Simulation summary

ZnLa2BaO5 (I4/mcm) / B3LYP / unit cell volume 571.7 Å³ / number of formula units Z 4
SnAg3Te3 (R-3) / r2SCAN+rVV10 / unit cell volume (hexagonal axes, Z = 6) 1287 Å³
Ni2WHf (Pmmm) / WC / unit cell volume 56.08 Å³ / number of atoms in the cell 4
In2MgN2 (R-3m) / r2SCAN / unit cell volume (hexagonal axes) 218.4 Å³ / number of atoms in the cell 15 / volume per atom 14.56 Å³
Cu14GeSi (Amm2) / r2SCAN / unit cell volume 376.3 Å³ / number of atoms in the cell 32
Rb3ClBr2 (P-3m1) / PBEsol+SOC / unit cell volume 229.9 Å³ / number of formula units Z 1
Cs3TeI (Pnma) / PBE / unit cell volume (Z = 4) 1159 Å³ / volume per atom 57.94 Å³
NbScO4 (P-4m2) / PBEsol / unit cell volume (Z = 1) 62.53 Å³
Ga2Al2Te3S3 (Cm) / SCAN+rVV10 / unit cell volume 486.8 Å³ / number of atoms in the cell 20 / volume per atom 24.34 Å³
YKSiS4 (P2_1) / r2SCAN / unit cell volume 347.8 Å³ / number of atoms in the cell 14
Ni3N4 (Fd-3m) / PET-OMAD-S (machine-learned potential) / unit cell volume 488.9 Å³ / number of atoms in the cell 56
Pd3Ga (P63/mmc) / r2SCAN+rVV10 / unit cell volume (8 atoms) 115.9 Å³
CdZn3SnO6 (R3m) / WC / unit cell volume (hexagonal axes, Z = 3) 419.1 Å³
ZnIr3 (Imm2) / r2SCAN / unit cell volume (8 atoms) 112.2 Å³ / volume per atom 14.03 Å³
InLa (Imma) / PET-MAD-S 1.6 (machine-learned potential) / unit cell volume 238.1 Å³ / number of atoms in the cell 8 / volume per atom 29.77 Å³
Mg4PdAg2 (R-3m) / SevenNet-0 (machine-learned potential) / unit cell volume (hexagonal axes, 21 atoms) 413.1 Å³ / volume per atom 19.67 Å³
BaSrSSe (R3m) / r2SCAN / unit cell volume (hexagonal axes) 383.8 Å³ / number of formula units Z 3
ZrCaP2O8 (C2/m) / BEEF-vdW / unit cell volume (Z = 2) 328.7 Å³ / volume per atom 13.70 Å³
Cs2ZnNp2S6 (C2/m) / r2SCAN+rVV10 / unit cell volume (22 atoms) 663.7 Å³
LiNaClI (Cc) / r2SCAN / unit cell volume (16 atoms) 486.7 Å³ / volume per atom 30.42 Å³
TiAl2MgO6 (P-3m1) / rigid-ion Morse (force field) / unit cell volume 102.3 Å³ / number of atoms in the cell 10
NiAs-type VP / r2SCAN / unit cell volume 55.96 Å³ / number of formula units Z 2 / volume per atom 13.99 Å³
Lu3AsS2 (P-3m1) / LDA / unit cell volume 116.2 Å³ / number of atoms in the cell 6
InMg2SbO6 (R3) / LDA / unit cell volume (hexagonal axes, 30 atoms) 328.7 Å³